Ba3O2Te in P-3m1 by MACE-MPA-0 (machine-learned potential) -> mean atomic volume 27.9 Å^3/atom
CdPuF5 in C2/c by r2SCAN -> magnitude of the spin contribution to the plutonium magnetic moment in the presence of SOC 4.19 μ_B, net spin magnetisation including spin-orbit coupling 4.86 μB per formula unit
Cu2Al2SSe3 in C2 by r2SCAN -> ΔH_f -0.81 eV atom⁻¹
Sr2TmBiO6 in R-3 by r2SCAN shifted to the HSE06 gap (remark: 4f levels left out) -> direct absorption onset at α = 1 μm⁻¹ 4.20 eV, calculated energy difference ΔE (absorption onset minus band gap) 0.37 eV, direct absorption onset at α = 10 μm⁻¹ 4.48 eV, direct-transition absorption coefficient α(589 nm) 0.00 per μm, limiting efficiency of a 0.5-micrometre-thick solar cell based on the direct absorption spectrum 0.0 %
Ge2Si2C in R3m, +2.4% (0001) biaxial strain, out-of-plane dimension fixed by HSE06 -> N(E) within ~0.2 eV of E_F 0.082 states/eV per atom, strain energy per atom 13.02 meV per atom, avg. in-plane stress (+ = tension) 4.896 GPa
Cs3RbTe2 in P-4m2, -0.75% biaxial strain in the (001) plane by PBEsol (remark: without LO-TO splitting) -> ω_max(Γ) 81 cm^-1
Y4RhS3 in Cmmm by r2SCAN -> shear modulus G 43.9 GPa, Young's modulus of elasticity 112 GPa, ν 0.28, ρ_calc 5.24 g/cm3, bulk modulus of elasticity 83.7 GPa, universal anisotropy factor A_U 0.57
CrNi5Pt6 in Immm by r2SCAN -> N(E_F) with SOC 1.03 per eV per atom, cohesive energy E_c including the spin-orbit interaction 4.94 eV atom⁻¹